{"compound": "Ba2CuGa7", "space_group": "P4mm", "method": "DFT (r2SCAN)", "5p orbital population per Ba atom (occupied states)": 5.9, "Ba 5p-band center vs. EF (occupied states) [eV]": -13.36, "3d orbital population per Cu atom (occupied states)": 9.7, "Cu 3d-band center vs. EF (occupied states) [eV]": -3.02, "4s orbital population per Ga atom (occupied states)": 1.2, "Ga 4s-band center vs. EF (occupied states) [eV]": -6.03}